DFT results

Crystal; Space group; Theory; Remark; Result
ordered Mg0.75Hg0.25O; P4/nmm; SevenNet-0 (machine-learned potential); -; "VRH shear modulus G 46.41 GPa; polycrystalline Young's modulus (Hill) 125.2 GPa; c11 226.8 GPa; c12 73.53 GPa; c13 114.5 GPa; c33 184.0 GPa"
Al6CuIr3; P3m1; MACE-MPA-0 (machine-learned potential); -; "VRH shear modulus G 79.92 GPa; polycrystalline Young's modulus (Hill) 204.7 GPa; c11 255.9 GPa; c12 106.6 GPa; c13 90.53 GPa; c33 316.8 GPa"
MnCa2Cl6; R-3; rev-vdW-DF2; -; "VRH shear modulus G 10.50 GPa; polycrystalline Young's modulus (Hill) 26.68 GPa; c11 53.14 GPa; c12 15.16 GPa; c13 9.22 GPa; c33 20.75 GPa"
TiZrSi; Ima2; PET-MAD-S 1.6 (machine-learned potential); -; "VRH shear modulus G 77.77 GPa; polycrystalline Young's modulus (Hill) 190.3 GPa; Poisson's ratio (Hill) 0.223; polycrystalline longitudinal sound velocity 6.453 km/s; aggregate shear-wave velocity VS 3.851 km/s; Debye temperature derived from elastic moduli 487.4 K"
Cs2ScCl5; P4/mmm; PET-OMAD-S (machine-learned potential); -; "VRH shear modulus G 7.09 GPa; polycrystalline Young's modulus (Hill) 17.74 GPa; c11 19.38 GPa; c12 1.84 GPa; c13 6.41 GPa; c33 52.96 GPa"
AgCaF4; I4/mcm; PET-MAD-S 1.6 (machine-learned potential); -; "VRH shear modulus G 30.80 GPa; polycrystalline Young's modulus (Hill) 81.79 GPa; c11 119.2 GPa; c12 55.77 GPa; c13 56.35 GPa; c33 138.7 GPa"
Ag2CaLi2Sb2; R-3m; PET-OMAD-S (machine-learned potential); -; "VRH shear modulus G 24.25 GPa; polycrystalline Young's modulus (Hill) 62.01 GPa; c11 107.3 GPa; c12 37.56 GPa; c13 17.02 GPa; c33 75.13 GPa"
AgRbK2Cl4; P2/m; DFT-PBEsol; -; "VRH shear modulus G 7.45 GPa; polycrystalline Young's modulus (Hill) 19.01 GPa; median of the optical transition energies 9.194 eV; Poisson's ratio (Hill) 0.276; polycrystalline longitudinal sound velocity 2.873 km/s"
Al2InBAs4; P3m1; MACE-MPA-0 (machine-learned potential); -; "VRH shear modulus G 26.77 GPa; polycrystalline Young's modulus (Hill) 71.23 GPa; c11 107.4 GPa; c12 57.95 GPa; c13 40.23 GPa; c33 139.2 GPa"
monoclinic lanthanum niobate; -; PET-OMat-S (machine-learned potential); doubtful: the cell is unstable against strain in DFT; "VRH shear modulus G 27.86 GPa; polycrystalline Young's modulus (Hill) 77.04 GPa; Poisson's ratio (Hill) 0.383; polycrystalline longitudinal sound velocity 5.095 km/s; aggregate shear-wave velocity VS 2.222 km/s; Debye temperature derived from elastic moduli 306.3 K"
Zr2CSb; P63/mmc; SevenNet-l3i5 (machine-learned potential); -; "VRH shear modulus G 48.84 GPa; polycrystalline Young's modulus (Hill) 130.9 GPa; c11 203.5 GPa; c12 98.13 GPa; c13 107.1 GPa; c33 200.2 GPa"
SnSbO4; I-4m2; MACE-MPA-0 (machine-learned potential); -; "VRH shear modulus G 29.39 GPa; polycrystalline Young's modulus (Hill) 81.84 GPa; c11 224.5 GPa; c12 62.49 GPa; c13 101.4 GPa; c33 161.2 GPa"